Formula	Symmetry	Theory	Optical dielectric constant (real part, 633 nm)	Im(ε) at 633 nm
Ca2ZrIr4Ga3	P-4m2	r2SCAN	0.29	20
CaAu2BiSb	P21/m	r2SCAN+rVV10	3.5	22